Tm on InGaP2(110) was studied in r2SCAN meta-GGA, where its specific interfacial energy equals -3.59 J/m².

orthorhombic LaRh2Bi3 in No. 26 was studied in r2SCAN meta-GGA, where its ωp equals 2.85 eV, its Fermi-surface rms average of vF equals 3.40 ×10⁵ m/s, its product of electrical resistivity ρ and carrier mean free path λ equals 22.3 ×10⁻¹⁶ Ω m², its ħω_p,min equals 2.55 eV, its largest principal plasma frequency equals 3.10 eV and its resistivity scaling figure of merit ρλ for the best axis equals 19.0 ×10⁻¹⁶ Ω m².

Within GGA-PBEsol, PbTl2Se2O8 in R-3m is found to have a formation energy from the elements of -0.91 eV atom⁻¹.

La6ZnGe2S14 in P3 was studied in r2SCAN meta-GGA (remark: signs depend on the cell's orientation), where its electro-optical coefficient r13 equals -0.98 pm/V, its electro-optical coefficient r51 equals 0.33 pm/V, its electro-optical coefficient r22 equals -0.22 pm/V, its electro-optical coefficient r33 equals 0.20 pm/V, its electro-optical coefficient r41 equals 0.16 pm/V and its electro-optical coefficient r11 equals -0.03 pm/V.

The (100) surface of Ni2FeGa in Fm-3m (ending in half a plane of FeGa over 2 Ni) was studied in r2SCAN meta-GGA, where its magnetic moment within the atomic spheres of the uppermost Fe atoms equals 3.22 μ_B and its magnetic moment within the atomic spheres of the uppermost Ni atoms equals 0.60 μ_B.

Within GGA-PBEsol, ZrPd2O6 in P-31m (-1% uniaxial strain along [1-100]) (remark: doubtful) is found to have a direction-averaged optical dielectric constant of 10.02 and a n_avg (long-wavelength limit, mean over directions) of 3.165.

trigonal NaMgAgF6 in No. 149 was studied in GGA-PBEsol (remark: doubtful: the cells may be in different spin or electronic states, so their differences needn't come from the stated change), where its frequency of the lowest Γ-point optical mode (negative values denote imaginary frequencies) equals -71.83 1/cm.

Within r2SCAN meta-GGA, monoclinic Li2Hg(HF2)F4 in No. 12 is found to have an abs(CQ) for H of 0.048 MHz and a highest zero-field quadrupole resonance frequency of the H nuclei of 0.039 MHz.

monoclinic Tl2Sm2NpS6 in No. 12 was studied in r²SCAN+rVV10, where its hole mass along an axis tilted 7° from [10−1] equals 1.1 m0, its b-axis hole effective mass equals 2.6 m0 and its hole mass along an axis tilted 13° from [101] equals 3.1 m0.

triclinic C8H9NOS in No. 2 was studied in r²SCAN+rVV10, where its splitting of the top two valence bands equals 0.18 eV.

Within r2SCAN meta-GGA, Y8ZnSe4S3 in R-3m (remark: metallic, and in good metals electrons carry most of the heat) is found to have a bulk-to-shear modulus ratio of 1.77, a longitudinal sound velocity of 5.13 km s⁻¹, a transverse elastic wave velocity vt of 2.91 km s⁻¹, an average sound speed v_avg of 3.24 km s⁻¹, a T_Debye of 339 K and a κ_min of 0.75 W/(m K).

hexagonal CaFe3Si2 in No. 191 was studied in r2SCAN meta-GGA, where its ωp equals 2.20 eV, its Fermi-surface rms average of vF equals 1.97 ×10⁵ m/s, its product of electrical resistivity ρ and carrier mean free path λ equals 21.7 ×10⁻¹⁶ Ω m², its ħω_p,min equals 1.94 eV, its largest principal plasma frequency equals 2.31 eV and its resistivity scaling figure of merit ρλ for the best axis equals 18.7 ×10⁻¹⁶ Ω m².

orthorhombic CuMnHfS4 in No. 74 was studied in r2SCAN meta-GGA, where its density of states at the Fermi level equals 0.084 per eV per atom.

The (111) surface plane of cubic Pd6BBi2 in No. 225 (19.3 Å film) was studied in vdW-DF2, where its theoretical bandgap equals 0.00 eV.

WMo2Cr in F-43m was studied in r2SCAN meta-GGA, where its number of electrons in occupied 5d states per W atom equals 4.8, its occupied W 5d band centre relative to EF equals -3.01 eV, its number of electrons in occupied 4d states per Mo atom equals 5.2, its occupied Mo 4d band centre relative to EF equals -3.06 eV, its number of electrons in occupied 3d states per Cr atom equals 5.1 and its occupied Cr 3d band centre relative to EF equals -2.20 eV.

Within r2SCAN meta-GGA, tetragonal Ca2Cu4Ga3Ge in No. 115 is found to have an abs(CQ) for Ge of 37.4 MHz and a highest zero-field quadrupole resonance frequency of the Ge nuclei of 6.24 MHz.